First-principles data

At the DFT-PBEsol level, ZrTiSi2 (Pmc21) shows a unit cell volume of 128.1 Å³, a number of atoms in the cell of 8 and a volume per atom of 16.02 Å³.

According to DFT-r2SCAN, Zr$_{13}$Tc$_{2}$ (I4/m, #87) has a unit cell volume (Z = 2) of 653.1 Å³.

At the r²SCAN+rVV10 level, Li2In2TeS3 (C2) shows a unit cell volume (16 atoms) of 395.2 Å³ and a volume per atom of 24.70 Å³.

At the PBE+U level, Ag$_{2}$Mn$_{3}$BiO$_{8}$ (R-3m, #166) shows a unit cell volume (hexagonal axes) of 543.1 Å³ and a number of formula units Z of 3.

According to DFT-r2SCAN, Na6OTe2 (P-3m1) has a unit cell volume of 209.0 Å³ and a number of formula units Z of 1.

At the DFT-PBEsol level, Hf$_{3}$ZrO$_{8}$ (C2/c, #15) shows a unit cell volume of 521.7 Å³ and a number of formula units Z of 4.

At the r²SCAN+U level, SrFe$_{2}$SiO$_{5}$ (P2$_{1}$2$_{1}$2$_{1}$, #19) shows a unit cell volume of 472.0 Å³ and a number of formula units Z of 4.

At the DFT-r2SCAN level, In$_{24}$CrSi$_{23}$O$_{72}$ (C2, #5) shows a unit cell volume (240 atoms) of 3216 Å³.

According to DFT-HSE06, K$_{2}$RhGaH$_{6}$ (Fm-3m, #225) has a unit cell volume of 511.2 Å³, a number of formula units Z of 4 and a volume per atom of 12.78 Å³.

According to SG4, Cs$_{2}$Na$_{3}$LiAs$_{2}$ (Pm, #6) has a unit cell volume (8 atoms) of 253.2 Å³.

According to DFT-PBEsol, NpN (P6$_{3}$/mmc, #194) has a unit cell volume (4 atoms) of 56.05 Å³.

According to DFT-PBEsol, YMnC$_{2}$ (P6$_{3}$/mmc, #194) has a unit cell volume (8 atoms) of 91.69 Å³ and a volume per atom of 11.46 Å³.

At the MACE-MPA-0 (machine-learned potential) level, CsGaOS (Pmm2, #25) shows a unit cell volume (4 atoms) of 97.29 Å³.

At the DFT-PBEsol level, Co$_{2}$Ni$_{3}$Pt$_{6}$ (I4/mmm, #139) shows a unit cell volume of 288.2 Å³, a number of atoms in the cell of 22 and a volume per atom of 13.10 Å³.

According to DFT-r2SCAN, Sr$_{2}$IrGe (R3m, #160) has a unit cell volume (hexagonal axes, 12 atoms) of 397.5 Å³.

According to Stillinger-Weber (force field), Cd$_{4}$SSe$_{3}$ (Cm, #8) has a unit cell volume of 431.2 Å³ and a number of formula units Z of 2.

According to DFT-r2SCAN, rutile-type OsO$_{2}$ has a unit cell volume (6 atoms) of 63.72 Å³.

At the PET-OMAD-S (machine-learned potential) level, Hf$_{2}$Zr$_{3}$Al (Amm2, #38) shows a unit cell volume (12 atoms) of 252.1 Å³.

At the PET-MAD-S 1.6 (machine-learned potential) level, TiMo$_{3}$Si$_{8}$ (Pm, #6) shows a unit cell volume (12 atoms) of 169.8 Å³.

According to HSEsol+SOC, Li$_{2}$BaCdSb$_{2}$ (C2/m, #12) (remark: doubtful: this method may have relaxed the cell to another structure than the given one) has a unit cell volume (12 atoms) of 306.3 Å³.

According to DFT-HSE06, V$_{3}$(PO$_{4}$)$_{2}$ (Cmce, #64) has a unit cell volume (Z = 4) of 535.6 Å³.

At the WC level, tetragonal SiS$_{2}$ (I-42d, #122) shows a unit cell volume (Z = 4) of 260.0 Å³ and a volume per atom of 21.67 Å³.

At the r²SCAN+rVV10 level, BaPbBr$_{4}$ (Pmn2$_{1}$, #31) shows a unit cell volume of 386.2 Å³ and a number of atoms in the cell of 12.

According to DFT-PBEsol, Ba$_{3}$AlN$_{3}$ (P6$_{3}$/m, #176) has a unit cell volume (Z = 2) of 312.4 Å³.

At the MEAM (force field) level, Pt$_{8}$Al (I4/mmm, #139) shows a unit cell volume (18 atoms) of 266.5 Å³.

According to vdW-DF2, CdHg$_{2}$ZnTe$_{4}$ (R3m, #160) has a unit cell volume (hexagonal axes) of 922.6 Å³ and a number of formula units Z of 3.

At the DFT-r2SCAN level, CdSiSb$_{2}$ (I-42d, #122) shows a unit cell volume of 485.4 Å³, a number of atoms in the cell of 16 and a volume per atom of 30.34 Å³.

At the PET-OMat-S (machine-learned potential) level, ordered Cd$_{0.5}$Zn$_{0.5}$S (P-4m2, #115) shows a unit cell volume (4 atoms) of 92.09 Å³.

According to DFT-PBEsol, HfSiO4 (C2) has a unit cell volume of 550.6 Å³, a number of atoms in the cell of 24 and a volume per atom of 22.94 Å³.

According to DFT-r2SCAN, Ga$_{4}$GeSb$_{2}$Te (I-42m, #121) has a unit cell volume (16 atoms) of 442.9 Å³.

According to DFT-PBEsol, orthorhombic Pb6SeSTe4 (Cmmm) has a unit cell volume (Z = 2) of 753.2 Å³ and a volume per atom of 31.38 Å³.

At the vdW-DF3-opt2 level, ZrW$_{2}$Te$_{6}$ (P-31m, #162) shows a unit cell volume (9 atoms) of 241.1 Å³.